Within r²SCAN, MgCrRu2 (P4/mmm) is found to have a critical temperature for antiferromagnetic order of 209 K, a magnetic ordering temperature in the mean-field approximation of 294 K, a TCW of 261 K, a spin wave (SW) bandwidth WSW of 196 meV and a speed of the fastest magnons of 12 km/s.
ScV2O4 (I41/amd) was studied in r²SCAN, where its critical temperature for antiferromagnetic order equals 343 K, its magnetic ordering temperature in the mean-field approximation equals 532 K, its TCW equals -279 K, its spin wave (SW) bandwidth WSW equals 151 meV, its speed of the fastest magnons equals 30 km/s and its slowest spin-wave velocity vsw equals 25 km/s.
Within r²SCAN+U, Ra3Fe2O8 (R-3m) is found to have a critical temperature for antiferromagnetic order of 35 K, a magnetic ordering temperature in the mean-field approximation of 45 K, a TCW of 37 K and a spin wave (SW) bandwidth WSW of 13 meV.
Within r²SCAN+U+rVV10, Rb2VCl4 (I4/mmm) is found to have a critical temperature for antiferromagnetic order of 57 K, a magnetic ordering temperature in the mean-field approximation of 140 K, a TCW of -146 K, a spin wave (SW) bandwidth WSW of 24 meV and a speed of the fastest magnons of 13 km/s.
Within r²SCAN+U, MgMo2O2(PO4)2 (P-1) is found to have a critical temperature for antiferromagnetic order of 63 K, a magnetic ordering temperature in the mean-field approximation of 140 K, a TCW of 54 K, a spin wave (SW) bandwidth WSW of 101 meV, a speed of the fastest magnons of 6.0 km/s and a slowest spin-wave velocity vsw of 1.8 km/s.
Within r²SCAN, CuCrSnS4 (Imma) is found to have a critical temperature for antiferromagnetic order of 91 K, a magnetic ordering temperature in the mean-field approximation of 133 K, a TCW of -10 K, a spin wave (SW) bandwidth WSW of 38 meV, a speed of the fastest magnons of 9.5 km/s and a slowest spin-wave velocity vsw of 5.4 km/s.
ZnCo2Cl6 (C2/c) was studied in r²SCAN+U+rVV10, where its critical temperature for antiferromagnetic order equals 10 K, its magnetic ordering temperature in the mean-field approximation equals 26 K, its TCW equals -29 K, its spin wave (SW) bandwidth WSW equals 4.4 meV, its speed of the fastest magnons equals 1.8 km/s and its slowest spin-wave velocity vsw equals 1.1 km/s.
Within r²SCAN+U+rVV10, KMgMnCl5 (C2/c) is found to have a critical temperature for antiferromagnetic order of 1.6 K, a magnetic ordering temperature in the mean-field approximation of 2.4 K, a TCW of -2.8 K, a spin wave (SW) bandwidth WSW of 0.27 meV, a speed of the fastest magnons of 0.18 km/s and a slowest spin-wave velocity vsw of 0.07 km/s.
Within r²SCAN, Ti2VNi (P4/mmm) is found to have a critical temperature for antiferromagnetic order of 189 K, a magnetic ordering temperature in the mean-field approximation of 339 K, a TCW of -327 K, a spin wave (SW) bandwidth WSW of 451 meV, a speed of the fastest magnons of 62 km/s and a slowest spin-wave velocity vsw of 50 km/s.
Within r²SCAN, FeGeMoO6 (P42nm) is found to have a critical temperature for antiferromagnetic order of 173 K, a magnetic ordering temperature in the mean-field approximation of 357 K, a TCW of -76 K, a spin wave (SW) bandwidth WSW of 252 meV, a speed of the fastest magnons of 9.2 km/s and a slowest spin-wave velocity vsw of 5.0 km/s.
Within r²SCAN+U, BaCoTaO5 (C2/c) is found to have a critical temperature for antiferromagnetic order of 40 K, a magnetic ordering temperature in the mean-field approximation of 65 K, a TCW of -73 K, a spin wave (SW) bandwidth WSW of 8.5 meV, a speed of the fastest magnons of 4.1 km/s and a slowest spin-wave velocity vsw of 2.0 km/s.
YCoSi (I4/mmm) was studied in r²SCAN, where its critical temperature for antiferromagnetic order equals 238 K, its magnetic ordering temperature in the mean-field approximation equals 358 K and its TCW equals 348 K.